intermetallic FeCo₂ in Cmcm, no. 63 by r²SCAN → elastic constant (C44) 148 GPa, elastic constant (C55) 158 GPa, elastic constant (C66) 64.4 GPa
AgC₃N₂H₆S in P-1, no. 2 by r2SCAN+rVV10 → elastic constant (C11) 33.0 GPa, elastic constant (C12) 11.3 GPa, elastic constant (C13) 15.6 GPa, elastic constant (C22) 30.3 GPa, elastic constant (C23) 13.5 GPa, elastic constant (C33) 24.0 GPa